DFT (r2SCAN) predicts that Ca1 Ir5 Zn7 (No. 44) has a distance to the convex hull of 60 meV per atom, a crystal binding energy relative to isolated atoms of 3.99 eV/atom, a DOS(E_F) of 0.56 per eV per atom, an unrenormalised electronic heat capacity coefficient of 17.2 mJ/(mol K²), a density of 11.89 g/cm³ and a formation energy with SOC of -0.301 eV/atom. DFT (r2SCAN) predicts that La1 P1 Si1 (No. 63) has a distance to the convex hull of 98 meV per atom, a crystal binding energy relative to isolated atoms of 5.11 eV/atom, a DOS(E_F) of 0.21 per eV per atom, an unrenormalised electronic heat capacity coefficient of 1.47 mJ/(mol K²) and a density of 4.71 g/cm³. DFT (r2SCAN) gives Sr3Al4Si2 (C2/m) a distance to the convex hull of 8 meV per atom, a crystal binding energy relative to isolated atoms of 3.64 eV/atom, a DOS(E_F) of 0.32 per eV per atom, an unrenormalised electronic heat capacity coefficient of 6.75 mJ/(mol K²) and a density of 3.02 g/cm³. DFT (r2SCAN) predicts that Co1 La3 Sn1 (No. 2) has a distance to the convex hull of 72 meV per atom, a crystal binding energy relative to isolated atoms of 4.37 eV/atom, a DOS(E_F) of 0.69 per eV per atom, an unrenormalised electronic heat capacity coefficient of 8.15 mJ/(mol K²), a density of 6.95 g/cm³ and a formation energy with SOC of -0.418 eV/atom. DFT (r2SCAN) predicts that Ti2MnB2 (Immm) has a distance to the convex hull of 79 meV per atom, a crystal binding energy relative to isolated atoms of 5.66 eV/atom, a DOS(E_F) of 0.41 per eV per atom, an unrenormalised electronic heat capacity coefficient of 4.85 mJ/(mol K²) and a density of 5.51 g/cm³. DFT (r2SCAN) gives Ca2 Ni1 Sn6 (No. 38) a distance to the convex hull of 42 meV per atom, a crystal binding energy relative to isolated atoms of 3.53 eV/atom, a DOS(E_F) of 0.41 per eV per atom, an unrenormalised electronic heat capacity coefficient of 8.73 mJ/(mol K²), a density of 6.01 g/cm³ and a formation energy with SOC of -0.372 eV/atom. DFT (r2SCAN) gives Ni2 P1 Si1 (No. 61) a distance to the convex hull of 23 meV per atom, a crystal binding energy relative to isolated atoms of 4.80 eV/atom, a DOS(E_F) of 0.35 per eV per atom, an unrenormalised electronic heat capacity coefficient of 3.32 mJ/(mol K²) and a density of 5.96 g/cm³. DFT (r2SCAN) predicts that In2 La1 Sc1 (No. 225) has a distance to the convex hull of 71 meV per atom, a crystal binding energy relative to isolated atoms of 3.73 eV/atom, a DOS(E_F) of 0.55 per eV per atom, an unrenormalised electronic heat capacity coefficient of 5.20 mJ/(mol K²) and a density of 6.41 g/cm³. DFT (r2SCAN) gives N5 Ti6 (No. 12) a distance to the convex hull of 0.0 meV per atom, a crystal binding energy relative to isolated atoms of 6.59 eV/atom, a DOS(E_F) of 0.45 per eV per atom, an unrenormalised electronic heat capacity coefficient of 11.6 mJ/(mol K²) and a density of 5.23 g/cm³. DFT (r2SCAN) predicts that Zr6NiGe2 (P-62m) has a distance to the convex hull of 35 meV per atom, a crystal binding energy relative to isolated atoms of 5.78 eV/atom, a DOS(E_F) of 0.98 per eV per atom, an unrenormalised electronic heat capacity coefficient of 20.79 mJ/(mol K²) and a density of 7.03 g/cm³. DFT (r2SCAN) predicts that Cu5 Sc4 Ti1 (No. 123) has a distance to the convex hull of 24 meV per atom, a crystal binding energy relative to isolated atoms of 4.25 eV/atom, a DOS(E_F) of 0.63 per eV per atom, an unrenormalised electronic heat capacity coefficient of 14.9 mJ/(mol K²) and a density of 5.52 g/cm³. DFT (r2SCAN) gives NiZn4 (I4/m) a distance to the convex hull of 49 meV per atom, a crystal binding energy relative to isolated atoms of 2.25 eV/atom, a DOS(E_F) of 0.23 per eV per atom, an unrenormalised electronic heat capacity coefficient of 2.70 mJ/(mol K²) and a density of 8.28 g/cm³. DFT (r2SCAN) gives Al1 Mg2 Pt4 Si3 (No. 115) a distance to the convex hull of 108 meV per atom, a crystal binding energy relative to isolated atoms of 5.12 eV/atom, a DOS(E_F) of 0.44 per eV per atom, an unrenormalised electronic heat capacity coefficient of 10.4 mJ/(mol K²), a density of 9.53 g/cm³ and a formation energy with SOC of -0.737 eV/atom. r²SCAN+rVV10 predicts that SnSbTe2 (P4/mmm) has a distance to the convex hull of 94 meV per atom, a crystal binding energy relative to isolated atoms of 2.92 eV/atom, a DOS(E_F) of 0.58 per eV per atom, an unrenormalised electronic heat capacity coefficient of 5.48 mJ/(mol K²), a density of 6.60 g/cm³ and a formation energy with SOC of -0.096 eV/atom. DFT (r2SCAN) predicts that Bi2 In8 Rh1 (No. 8) has a distance to the convex hull of 92 meV per atom, a crystal binding energy relative to isolated atoms of 2.74 eV/atom, a DOS(E_F) of 0.46 per eV per atom, an unrenormalised electronic heat capacity coefficient of 11.9 mJ/(mol K²), a density of 8.26 g/cm³ and a formation energy with SOC of -0.083 eV/atom. DFT (r2SCAN) gives Co1 Fe3 Ni6 (No. 11) a distance to the convex hull of 72 meV per atom, a crystal binding energy relative to isolated atoms of 4.74 eV/atom, a DOS(E_F) of 0.62 per eV per atom, an unrenormalised electronic heat capacity coefficient of 14.5 mJ/(mol K²) and a density of 8.79 g/cm³. DFT (r2SCAN) predicts that Hf1 N1 Zr4 (No. 15) has a distance to the convex hull of 34 meV per atom, a crystal binding energy relative to isolated atoms of 6.32 eV/atom, a DOS(E_F) of 0.62 per eV per atom, an unrenormalised electronic heat capacity coefficient of 8.76 mJ/(mol K²), a density of 7.74 g/cm³ and a formation energy with SOC of -0.672 eV/atom. DFT (r2SCAN) predicts that Ca7SnGe2N2 (Cmmm) has a distance to the convex hull of 13 meV per atom, a crystal binding energy relative to isolated atoms of 3.81 eV/atom, a DOS(E_F) of 0.19 per eV per atom, an unrenormalised electronic heat capacity coefficient of 5.5 mJ/(mol K²), a density of 3.47 g/cm³ and a formation energy with SOC of -0.879 eV/atom. DFT (r2SCAN) gives Mg3ZrIr4 (Im-3m) a distance to the convex hull of 24 meV per atom, a crystal binding energy relative to isolated atoms of 5.51 eV/atom, a DOS(E_F) of 0.28 per eV per atom, an unrenormalised electronic heat capacity coefficient of 5.20 mJ/(mol K²), a density of 12.5 g/cm³ and a formation energy with SOC of -0.577 eV/atom. r²SCAN+rVV10 predicts that Ag1 S1 Se3 Sn2 (No. 166) has a distance to the convex hull of 55 meV per atom, a crystal binding energy relative to isolated atoms of 3.40 eV/atom, a DOS(E_F) of 0.43 per eV per atom, an unrenormalised electronic heat capacity coefficient of 7.14 mJ/(mol K²), a density of 5.76 g/cm³ and a formation energy with SOC of -0.350 eV/atom. DFT (r2SCAN) predicts that Rh1 Si3 Tb1 (No. 107) has a distance to the convex hull of 6 meV per atom, a DOS(E_F) of 0.29 per eV per atom, an unrenormalised electronic heat capacity coefficient of 3.40 mJ/(mol K²) and a density of 6.82 g/cm³. DFT (r2SCAN) predicts that Sc12Co6Sn (Im-3) has a distance to the convex hull of 37 meV per atom, a crystal binding energy relative to isolated atoms of 4.47 eV/atom, a DOS(E_F) of 0.41 per eV per atom, an unrenormalised electronic heat capacity coefficient of 18.2 mJ/(mol K²), a density of 4.64 g/cm³ and a formation energy with SOC of -0.262 eV/atom. DFT (r2SCAN) predicts that HfZr2Zn2 (P4/mbm) has a distance to the convex hull of 75 meV per atom, a crystal binding energy relative to isolated atoms of 4.32 eV/atom, a DOS(E_F) of 1.23 per eV per atom, an unrenormalised electronic heat capacity coefficient of 14.45 mJ/(mol K²), a density of 8.36 g/cm³ and a formation energy with SOC of -0.186 eV/atom. DFT (r2SCAN) predicts that Hf2 Pd2 Zr1 (No. 127) has a distance to the convex hull of 68 meV per atom, a crystal binding energy relative to isolated atoms of 5.84 eV/atom, a DOS(E_F) of 0.76 per eV per atom, an unrenormalised electronic heat capacity coefficient of 8.90 mJ/(mol K²), a density of 11.31 g/cm³ and a formation energy with SOC of -0.515 eV/atom.